Calculations on Pb3HfNb2O9 in Cmmm with DFT (r2SCAN) yield a unit-cell volume (30 atoms) of 407.3 Å³ and a volume per atom of 13.58 Å³. With GFN1-xTB (tight binding), we obtain for Ge₁₈SiSn in Cm a unit cell volume of 983.7 Å³ and a number of atoms in the cell of 40. With DFT (PBE), we obtain for GaAlO3 in R3c a volume of the unit cell (hexagonal axes) of 282.0 Å³ and a number of formula units Z of 6. With DFT (r2SCAN), we obtain for GaN₅SiTi₂ in P2₁/c a volume of the unit cell (Z = 8) of 820.1 Å³. Calculations on Mg₄SSe₂Te in Pmm2 with PW91 yield a unit cell volume of 225.7 Å³ and a number of atoms in the cell of 8. Calculations on GeLi₂O₁₀SiTa₂ in C2 with SevenNet-l3i5 (machine-learned potential) yield a unit-cell volume of 405.5 Å³ and a number of formula units Z of 2. Calculations on the Ti-Ta-Sn compound Ti₂TaSn in P4/mmm with PET-OMat-S (machine-learned potential) yield a cell volume (Z = 1) of 73.26 Å³. With r²SCAN+U, we obtain for MnMo2O6 in P42/mnm a unit cell volume of 205.6 Å³ and a number of atoms in the cell of 18. Calculations on the titanium zinc oxide Ti₂ZnO in Cmcm with MACE-MPA-0 (machine-learned potential) yield a cell volume V of 201.8 Å³, a number of formula units Z of 4 and a volume per atom of 12.61 Å³. Calculations on PbBiAsO6 in P312 with MACE-MPA-0 (machine-learned potential) yield a unit cell volume (Z = 1) of 135.1 Å³. With DFT (PBEsol), we obtain for Na2CuF4 in P21/c a cell volume of 171.1 Å³ and a number of atoms in the cell of 14. With r²SCAN+SOC, we obtain for the silver mercury indium sulfide AgHg₂InS₄ in I4̄2m a volume of the conventional unit cell of 402.6 Å³, a number of atoms in the cell of 16 and a volume per atom of 25.16 Å³.